Calculated properties

* cubic Au1 Fe3 N1 (Pm-3m): DFT (r2SCAN) unit cell volume 58.45 Å³, number of atoms in the cell 5, volume per atom 11.69 Å³
* rhombohedral Pd1 Pt3 Se3 Te5 (R3): DFT (PBEsol) unit cell volume (hexagonal axes) 793.6 Å³, number of atoms in the cell 36
* tetragonal Hf4 N2 O5 (I4cm): DFT (r2SCAN) unit cell volume 1049 Å³, number of atoms in the cell 88
* monoclinic P1 Sb2 Se2 (C2/m): r2SCAN+D4 unit cell volume (Z = 4) 518.4 Å³
* Heusler Co2FeGe: MACE-MPA-0 (a learned potential that was trained on PBE), at its own relaxed structure and not DFT's unit cell volume (16 atoms) 188.5 Å³
* monoclinic Al1 In1 N3 Sc1 (Cm): PET-OMAD-S (machine-learned potential) unit cell volume 316.7 Å³, number of atoms in the cell 24, volume per atom 13.19 Å³
* Ca2In (Pnma): DFT (r2SCAN) unit cell volume (Z = 4) 385.4 Å³
* tetragonal Mg1 O6 Os2 (P4_2/mnm): DFT (r2SCAN) unit cell volume 194.4 Å³, number of atoms in the cell 18
* cubic F6 In1 K3 (Pn-3): DFT (r2SCAN) unit cell volume (Z = 4) 720.8 Å³, volume per atom 18.02 Å³
* orthorhombic ordered InAs0.75P0.25 (Pmm2): r2SCAN+rVV10 unit cell volume 219.4 Å³, number of atoms in the cell 8, volume per atom 27.43 Å³
* TiNbGa2As2 (P4mm): DFT (r2SCAN) unit cell volume 101.6 Å³, number of atoms in the cell 6
* tetragonal Nb1 Pd1 Ti2 (P4/mmm): DFT (r2SCAN) unit cell volume (4 atoms) 65.56 Å³, volume per atom 16.39 Å³